rhombohedral Cu<sub>3</sub>NaK<sub>2</sub>P<sub>2</sub> in R-3m was studied in r2SCAN meta-GGA, where its unit cell volume (hexagonal axes) equals 534.7 Å³ and its number of atoms in the cell equals 24.
In2AlGaTe4 in I-42m was studied in HSE06 hybrid DFT, where its cell volume equals 493.7 Å³ and its number of formula units Z equals 2.